Simulation summary

1. Pt₃TeSe₅ [R3, no. 146]: r²SCAN+D3(BJ) volume of the unit cell (hexagonal axes) 581.9 Å³, number of atoms in the cell 27
2. Ir₃Te₅Se [Cm, no. 8]: PET-OMat-S (machine-learned potential) volume of the unit cell 430.1 Å³, number of formula units Z 2